First-principles data

| formula | symmetry | method | result |
|---|---|---|---|
| ZnNb$_4$C$_2$Sb | P-6m2, no. 187 | DFT-r2SCAN | calculated band gap 0.0 eV |
| Cs2PtCl6(110)/Ge(110) heterostructure, lattice match 2 | - | r2SCAN+rVV10 with HSE06 band edges | valence band offset ΔE$_v$ (positive if lower in Ge) -1.85 eV; conduction band offset ΔE$_c$ (positive if lower in Ge) 0.632 eV |